Calculated properties

When tetragonal intermetallic VCo2Ir (P4/mmm) is calculated with DFT (r2SCAN), the log moment slope with log volume is 3.12 and the hydrostatic bulk modulus is 227 GPa.